Simulation summary

| Compound | Space group | Case | lab value | Theory | Remark | net magnetization [μ_B/atom] |
|---|---|---|---|---|---|---|
| Mn3Ge | No. 139 | -1% biaxial strain in the (100) plane | unstrained Mn3Ge (D0_22, I4/mmm): saturation moment per atom 0.23 μB (298 K, composition Mn3.4Ge) | DFT (PBEsol) | not the ground state | 1.16 |
| CoCrO4H2 | No. 164 | - | - | r²SCAN+U | - | 0.00 |
| Mn4AuGeC2 | No. 187 | - | - | DFT (r2SCAN) | - | 0.00 |
| V4Fe2Si5 | No. 72 | - | - | DFT (r2SCAN) | - | 0.46 |
| RbSnCl3 | No. 161 | - | - | r²SCAN+rVV10 | - | 0.00 |
| VMn2Fe | No. 225 | - | - | OFR2 | - | 0.91 |
| BaFePtO6 | P-31c | spins alternating (0001) planes | - | DFT (r2SCAN) | doubtful: the cells may be in different spin or electronic states, so their differences needn't come from the stated change | 0.11 |
| Rb2Hg2PuTe4 | No. 12 | - | - | r²SCAN+rVV10 | - | 0.61 |